In32AsP31 (P-43m) by r2SCAN+rVV10 -> cell volume 1636 Å³, number of formula units Z 1
In2GaP2As (C2) by HSE -> unit cell volume (24 atoms) 591.7 Å³
GaI3O9 (P63) by r²SCAN -> unit cell volume (Z = 2) 383.1 Å³, volume per atom 14.73 Å³
AgCuS (copper silver sulfide) (Cmcm) by SevenNet-0 (machine-learned potential) -> conventional cell volume (Z = 4) 231.3 Å³
NiCu2Al3 (Fmm2) by vdW-DF-C09 -> conventional cell volume (Z = 4) 323.0 Å³
CsRb2K2H5 (C2/m) by r²SCAN -> unit-cell volume 526.6 Å³, number of formula units Z 2, volume per atom 26.33 Å³
L12 La3In (Pm-3m) by r²SCAN -> cell volume 131.2 Å³, number of atoms in the cell 4, volume per atom 32.81 Å³
Hf3Fe2CoPt6 (C2/m) by HISS (remark: doubtful) -> unit cell volume (24 atoms) 375.6 Å³